Computed values

Crystal	Space group	Theory	Unit-cell volume (Z = 2) [Å³]
monoclinic Bi₂Se₃	#11	PET-OMAD-S (machine-learned potential)	302.8